Calculated properties

Within r²SCAN, amorphous Si–Mg–O (22.8 at.% Si, 15.8 at.% Mg and 61.4 at.% O) (remark: a learned potential made the glass) is found to have a static dielectric constant of 6.326. amorphous In–Zn–Al–O (25.7 at.% In, 14.1 at.% Zn, 3 at.% Al and 57.2 at.% O) was studied in r²SCAN (remark: a learned potential made the glass), where its static dielectric constant equals 13.971. Within r²SCAN, amorphous Hf–Al–Ti–O (22.7 at.% Hf, 6.5 at.% Al, 5.2 at.% Ti and 65.6 at.% O) (remark: a learned potential made the glass) is found to have a static dielectric constant of 18.778. amorphous Hf–Ta–O (23.3 at.% Hf, 8.6 at.% Ta and 68.1 at.% O) was studied in r²SCAN (remark: a learned potential made the glass), where its static dielectric constant equals 20.127. Within r²SCAN, amorphous Si60Al40 oxynitride with 36% N (remark: a learned potential made the glass) is found to have a static dielectric constant of 7.389. amorphous GeSbTeSe (atomic ratio Ge:Sb:Te:Se = 23:12:56:9) was studied in r²SCAN (remark: a learned potential made the glass), where its static dielectric constant equals 27.918. amorphous Hf62Zr25Sr13 oxide was studied in r²SCAN (remark: a learned potential made the glass), where its static dielectric constant equals 18.551. amorphous GeSbTeSe (atomic ratio Ge:Sb:Te:Se = 25:25:22:28) was studied in r²SCAN (remark: a learned potential made the glass), where its static dielectric constant equals 29.372. amorphous Ta58Y31Hf11 oxide was studied in r²SCAN (remark: a learned potential made the glass), where its static dielectric constant equals 19.013. amorphous Si44H33N23 at 2.154 g/cm³ was studied in r²SCAN (remark: a learned potential made the glass), where its static dielectric constant equals 9.049. amorphous Ta–Bi–Ti–O (22.4 at.% Ta, 4.2 at.% Bi, 3.6 at.% Ti and 69.7 at.% O) was studied in r²SCAN (remark: a learned potential made the glass), where its static dielectric constant equals 21.607. amorphous Si–P–O (26.5 at.% Si, 5.8 at.% P and 67.6 at.% O) was studied in r²SCAN (remark: a learned potential made the glass), where its static dielectric constant equals 4.058.